With PBEsol+D3, we obtain for rock-salt rubidium fluoride a cell volume of 172.2 Å³ and a number of formula units Z of 4.
With r2SCAN meta-GGA, we obtain for Cu2STe (R3m) a cell volume (hexagonal axes) of 743.1 Å³, a number of formula units Z of 9 and a volume per atom of 20.64 Å³.
With PET-OMat-S (machine-learned potential), we obtain for PdAg3Au2Sn2 (#6) a cell volume (Z = 1) of 151.3 Å³.
With GGA-PBE, we obtain for TaIrSi2 (#31) a cell volume of 116.2 Å³ and a number of formula units Z of 2.
Calculations on Sc2In2N (R-3m) with r2SCAN meta-GGA yield a cell volume (hexagonal axes, 15 atoms) of 284.9 Å³ and a volume per atom of 18.99 Å³.
With r2SCAN meta-GGA, we obtain for SrBr2 (Pnma) a cell volume of 421.9 Å³, a number of formula units Z of 4 and a volume per atom of 35.16 Å³.
Calculations on IrAsTe (#29) with PET-MAD-S 1.6 (machine-learned potential) yield a cell volume of 240.0 Å³, a number of formula units Z of 4 and a volume per atom of 20.00 Å³.
With GGA-PBE, we obtain for Mg2HgZnO4 (#99) a cell volume of 94.29 Å³ and a number of formula units Z of 1.